Computed values

According to rVV10, monoclinic C6H6S6 [P2_1/c] (under 4.5 GPa) (remark: doubtful) has an orientationally averaged effective hole mass (harmonic average) of 2.032 mₑ. At the rev-vdW-DF2 level, SiIBr2 [C2/m] shows an orientationally averaged effective hole mass (harmonic average) of 1.908 mₑ. At the r2SCAN meta-GGA level, orthorhombic BeCd3Se2Te2 [Pmm2] shows an orientationally averaged effective hole mass (harmonic average) of 0.258 mₑ. At the DFT (PBEsol) level, rhombohedral In2Al3P5 [R3m] (+1.5% (10-10) biaxial strain) shows an orientationally averaged effective hole mass (harmonic average) of 0.288 mₑ, a strain energy of 4.534 meV per atom and a mean biaxial stress (tension positive) of 2.158 GPa.